Simulation summary

| Compound | Symmetry | Method | Result |
|---|---|---|---|
| monoclinic Ba2Cu2Cd2S5 | C2/m | DFT (r2SCAN) | electron density-of-states effective mass 0.30 m0; effective DOS N_c (T = 300 K) 4.1e+18 cm^-3; energy separation between the two lowest conduction bands 0.76 eV; hole mass 1.0 m0; hole density-of-states effective mass 1.3 m0; effective density of states for holes at T = 300 K 3.7e+19 cm^-3 |
| rhombohedral InS | R3m | DFT (r2SCAN) | electron density-of-states effective mass 1.3 m0; effective DOS N_c (T = 300 K) 3.7e+19 cm^-3; energy separation between the two lowest conduction bands 1.37 eV; hole mass 0.45 m0; hole density-of-states effective mass 2.1 m0; effective density of states for holes at T = 300 K 7.4e+19 cm^-3 |
| beta-CaB4O7 | - | DFT (r2SCAN) | electron density-of-states effective mass 2.2 m0; effective DOS N_c (T = 300 K) 8.4e+19 cm^-3; energy separation between the two lowest conduction bands 0.23 eV; hole mass 4.2 m0; hole density-of-states effective mass 7.5 m0; effective density of states for holes at T = 300 K 5.2e+20 cm^-3 |
| triclinic CoFeF6 | P-1 | r2SCAN+U | electron density-of-states effective mass 11 m0; effective DOS N_c (T = 300 K) 9.6e+20 cm^-3; CB1–CB2 separation within the CBM spin channel 0.17 eV; energy distance to the bottom of the conduction band of opposite spin 1.48 eV; hole mass 7.9 m0; hole density-of-states effective mass 8.8 m0 |
| C10H13NO4 | P-1 | r2SCAN+rVV10 | electron density-of-states effective mass 2.4 m0; effective DOS N_c (T = 300 K) 9.5e+19 cm^-3; energy separation between the two lowest conduction bands 0.08 eV; hole mass 18 m0; hole density-of-states effective mass 12 m0; effective density of states for holes at T = 300 K 9.9e+20 cm^-3 |
| Cs2TcClF5 | I4mm | DFT (r2SCAN) | electron density-of-states effective mass 39 m0; effective DOS N_c (T = 300 K) 6.2e+21 cm^-3; CB1–CB2 separation within the CBM spin channel 0.00 eV; hole density-of-states effective mass 29 m0; effective density of states for holes at T = 300 K 4e+21 cm^-3; separation of the two highest valence bands in the VBM spin channel 0.02 eV |
| tetragonal Rb4Ni3F10 | I4/mmm | r2SCAN+U | electron density-of-states effective mass 4.5 m0; effective DOS N_c (T = 300 K) 2.4e+20 cm^-3; CB1–CB2 separation within the CBM spin channel 0.03 eV; hole mass 29 m0; hole density-of-states effective mass 19 m0; effective density of states for holes at T = 300 K 2.1e+21 cm^-3 |
| orthorhombic RbTaWO6 | Ima2 | DFT (r2SCAN) | electron density-of-states effective mass 2.0 m0; effective DOS N_c (T = 300 K) 6.8e+19 cm^-3; energy separation between the two lowest conduction bands 0.08 eV; hole mass 2.7 m0; hole density-of-states effective mass 6.6 m0; effective density of states for holes at T = 300 K 4.3e+20 cm^-3 |
| orthorhombic BaNb2O6 | C2221 | DFT (r2SCAN) | electron density-of-states effective mass 5.4 m0; effective DOS N_c (T = 300 K) 3.2e+20 cm^-3; energy separation between the two lowest conduction bands 0.00 eV; hole mass 6.2 m0; hole density-of-states effective mass 7.5 m0; effective density of states for holes at T = 300 K 5.2e+20 cm^-3 |
| orthorhombic MgFeGaO4 | Imma | r2SCAN+U | electron density-of-states effective mass 5.6 m0; effective DOS N_c (T = 300 K) 3.4e+20 cm^-3; CB1–CB2 separation within the CBM spin channel 0.29 eV; hole mass 2.0 m0; hole density-of-states effective mass 6.3 m0; effective density of states for holes at T = 300 K 4e+20 cm^-3 |
| K2Sb4O11 | C2/m | DFT (r2SCAN) | electron density-of-states effective mass 0.40 m0; effective DOS N_c (T = 300 K) 6.4e+18 cm^-3; energy separation between the two lowest conduction bands 1.55 eV; hole mass 11 m0; hole density-of-states effective mass 14 m0; effective density of states for holes at T = 300 K 1.3e+21 cm^-3 |
| Ca2HfZrO6 | P21/c | DFT (r2SCAN) | electron density-of-states effective mass 0.96 m0; effective DOS N_c (T = 300 K) 2.4e+19 cm^-3; energy separation between the two lowest conduction bands 0.08 eV; hole mass 1.9 m0; hole density-of-states effective mass 2.7 m0; effective density of states for holes at T = 300 K 1.1e+20 cm^-3 |
| Tl2TcCl6 | Fm-3m | r2SCAN+rVV10 | electron density-of-states effective mass 1.9 m0; effective DOS N_c (T = 300 K) 6.5e+19 cm^-3; CB1–CB2 separation within the CBM spin channel 0.11 eV; hole mass 2.5 m0; hole density-of-states effective mass 3.9 m0; effective density of states for holes at T = 300 K 2e+20 cm^-3 |
| orthorhombic RbNpNbO6 | Imma | DFT (r2SCAN) | electron density-of-states effective mass 1.8 m0; effective DOS N_c (T = 300 K) 6.2e+19 cm^-3; CB1–CB2 separation within the CBM spin channel 0.02 eV; hole density-of-states effective mass 39 m0; effective density of states for holes at T = 300 K 6e+21 cm^-3; separation of the two highest valence bands in the VBM spin channel 0.00 eV |
| orthorhombic CaPbGa4O8 | Imm2 | DFT (r2SCAN) | electron density-of-states effective mass 1.9 m0; effective DOS N_c (T = 300 K) 6.6e+19 cm^-3; energy separation between the two lowest conduction bands 0.98 eV; hole mass 2.4 m0; hole density-of-states effective mass 3.4 m0; effective density of states for holes at T = 300 K 1.6e+20 cm^-3 |
| monoclinic BaCa2VF8 | P2/m | r2SCAN+U | electron density-of-states effective mass 0.37 m0; effective DOS N_c (T = 300 K) 5.5e+18 cm^-3; CB1–CB2 separation within the CBM spin channel 0.59 eV; energy distance to the bottom of the conduction band of opposite spin 0.13 eV; hole mass 8.4 m0; hole density-of-states effective mass 8.4 m0 |